## TiCa₆O₈ [Fm3̄m, no. 225], at T = 600 K
DFT-r2SCAN results
frequency at which the normalised accumulated lattice thermal conductivity for 100 nm crystallites reaches 50%: 103 1/cm
frequency at which the normalised accumulated lattice thermal conductivity for 100 nm crystallites reaches 90%: 265 1/cm

## Cr₄InMgSe₈ [F4̄3m, no. 216], at T = 600 K
DFT-r2SCAN results
frequency at which the normalised accumulated lattice thermal conductivity for 100 nm crystallites reaches 50%: 49 1/cm
frequency at which the normalised accumulated lattice thermal conductivity for 100 nm crystallites reaches 90%: 110 1/cm